Simulation summary

HSE06 run on Ga2SnSi2Te3 (space group R3m) finished: computed band gap = 0.83 eV
WC run on W2Si3 (space group I4/mmm), using the W2Al3 cell parameters finished: computed band gap = 0.00 eV
r²SCAN run on Y3Zn (space group Pm-3m) finished: computed band gap = 0.00 eV
r²SCAN run on ordered CuAs1.5P0.5 (space group P-1) finished: computed band gap = 0.70 eV
r²SCAN run on Rb2LiFe2S4 (space group C2/m) finished: computed band gap = 1.42 eV
HSE03 run on GST-225 (space group Cm), (100) plane strained biaxially by +3.6%, remaining dimensions unchanged finished: computed band gap = 0.00 eV [experiment: unstrained Ge2Sb2Te5 (hexagonal, P-3m1): optical gap 0.5 eV]
HSE06 run on CsZnAsO4 (space group Pna2_1) finished: computed band gap = 5.22 eV
r²SCAN run on Y2TaReN6 (space group C2) finished: computed band gap = 2.12 eV
PBEsol run on rock-salt hafnium monocarbide (space group Fm-3m), ε_biax = -1% in the (110) plane finished: computed band gap = 0.00 eV
LDA run on γ-titanium aluminide, [110] axis strained by -2.4%, remaining dimensions unchanged finished: computed band gap = 0.00 eV [experiment: unstrained TiAl (phase not stated): band gap 0 eV (metallic, no gap)]
GW (G0W0@PBE) run on cooperite (platinum monosulfide) finished: computed band gap = 1.09 eV [experiment: band gap 0.64 eV (thermal gap)]
HSEsol run on Si2P2S (space group Cc) finished: computed band gap = 1.96 eV
GW (G0W0@r2SCAN) run on cubic lanthanum oxyfluoride (space group F-43m) finished: computed band gap = 7.58 eV
HSEsol run on Cs2AgCuCl6 (space group I4/mmm) finished: computed band gap = 0.60 eV
r²SCAN run on hexagonal close-packed lithium metal, uniaxially strained by +1.5% along [0001] finished: computed band gap = 0.00 eV [experiment: unstrained Li (phase not stated): band gap 0 eV (a metal, no gap)]
r²SCAN run on NiZrTiN2 (space group I4mm) finished: computed band gap = 0.00 eV